First-principles data

Compound	Space group	Theory	Remark	Result
CaLaFeSnO6	#7	r2SCAN+U	-	linear pressure coefficient of Eg 2.1 meV/GPa; computed hydrostatic deformation potential of the gap (dE_g/dlnV) -0.36 eV; computed direct band gap deformation potential ∂Eg,dir/∂ln V -0.35 eV; d ln M/d ln V 0.02; inverse volume compressibility 171 GPa
fergusonite dysprosium niobate	-	r²SCAN	4f levels left out	linear pressure coefficient of Eg -5.5 meV/GPa; computed hydrostatic deformation potential of the gap (dE_g/dlnV) 0.84 eV; inverse volume compressibility 153 GPa
SrIr4Ga2Ge4	#121	r²SCAN	-	linear pressure coefficient of Eg 0.1 meV/GPa; computed hydrostatic deformation potential of the gap (dE_g/dlnV) -0.02 eV; computed direct band gap deformation potential ∂Eg,dir/∂ln V -0.05 eV; inverse volume compressibility 150 GPa
Nb4P2S21	#5	r2SCAN+rVV10	-	linear pressure coefficient of Eg -48.7 meV/GPa; computed hydrostatic deformation potential of the gap (dE_g/dlnV) 0.83 eV; computed direct band gap deformation potential ∂Eg,dir/∂ln V 0.83 eV; inverse volume compressibility 17.1 GPa
BaBiRuO6	#149	r²SCAN	-	linear pressure coefficient of Eg 2.0 meV/GPa; computed hydrostatic deformation potential of the gap (dE_g/dlnV) -0.16 eV; computed direct band gap deformation potential ∂Eg,dir/∂ln V -0.21 eV; d ln M/d ln V 0.02; inverse volume compressibility 79.1 GPa
FeZr2S4	Cm	r²SCAN	-	linear pressure coefficient of Eg 2.8 meV/GPa; computed hydrostatic deformation potential of the gap (dE_g/dlnV) -0.19 eV; computed direct band gap deformation potential ∂Eg,dir/∂ln V -0.19 eV; d ln M/d ln V 1.04; inverse volume compressibility 68.8 GPa
NaBa4Sb3O12	Im-3m	r²SCAN	-	linear pressure coefficient of Eg 57.4 meV/GPa; computed hydrostatic deformation potential of the gap (dE_g/dlnV) -6.86 eV; inverse volume compressibility 119 GPa
Tl3BS3	#11	r²SCAN	-	linear pressure coefficient of Eg -200 meV/GPa; computed hydrostatic deformation potential of the gap (dE_g/dlnV) 3.30 eV; computed direct band gap deformation potential ∂Eg,dir/∂ln V 2.80 eV; inverse volume compressibility 16.5 GPa